{"formula": "cubic Co₃Al", "sg": "#225", "xc": "hybrid DFT (HSE06)", "remark": "doubtful", "cell volume V [Å³]": 191.2, "number of formula units Z": 4}
{"formula": "chalcopyrite LiGaTe₂", "sg": "#122", "xc": "revPBE+D3", "cell volume V [Å³]": 452.6, "number of atoms in the cell": 16}